Simulation summary

Nb2Ta2CN3 (P3m1), on the lattice of Nb2Mo2CN3
functional: r2SCAN
avg. NN distance r_NN: 2.195 angstrom
average nearest-neighbor distance at the 6-coordinate Ta site: 2.190 angstrom

Cs3Sr2NpO6 (#12)
functional: r2SCAN+U
magnetic moment on the neptunium atom: 1.88 Bohr magnetons

Sr2NiGa3Ge4 (#115)
functional: r2SCAN
CIELAB lightness L*: 77
a* (CIELAB colour): 4
yellowness (b*): 4
C* value in CIELAB color space: 6

langasite-type Sr3Ga3TaSi2O14
functional: r2SCAN
convex hull distance ΔE_hull: 0.0 meV atom⁻¹
crystal binding energy relative to isolated atoms: 6.01 eV atom⁻¹
density: 5.11 g/cc
ΔE_f with SOC: -2.925 eV atom⁻¹
experiment: density 5.12 g/cm³ (langasite type, single crystal, 298 K)

CaIn2 (#74)
functional: r2SCAN
Ca 3d partial density of states at the Fermi level per eV per Ca atom: 0.32
In 5s partial density of states at the Fermi level per eV per In atom: 0.072
In 5p partial density of states at the Fermi level per eV per In atom: 0.25

Nb3Mo4Cr (P4/mmm)
functional: r2SCAN
product of resistivity and electron mean free path along the least favourable axis: 11.7 ×10⁻¹⁶ Ω m²

ordered Ta0.5Nb0.5P (#25), -1.5% biaxial strain in the (010) plane
functional: optPBE-vdW
N(E) within ~0.2 eV of E_F: 0.114 states/eV per atom
E_strained − E_unstrained: 7.478 meV atom⁻¹
direction-averaged in-plane stress σ_ip (positive for tension): -4.863 GPa

Cs2RbUCl6 (#59)
functional: r2SCAN+U
Rb quadrupolar coupling constant C_Q (absolute value): 8.68 MHz
highest pure quadrupole resonance frequency of rubidium: 4.86 MHz